DFT results

| compound | space group | method | CIE L* | CIELAB a* (+ red, − green) | CIE b* | chroma (C*ab) |
|---|---|---|---|---|---|---|
| HfZr4Co5 | P4/mmm | r2SCAN meta-GGA | 73 | 1 | -5 | 5 |
| YMg5Pt2 intermetallic | Immm | r2SCAN meta-GGA | 86 | 1 | 3 | 4 |
| SrCaRhZn intermetallic | R3m | r2SCAN+rVV10 | 76 | 1 | 2 | 2 |
| MgHfCoIr | F-43m | r2SCAN meta-GGA | 76 | -5 | 7 | 9 |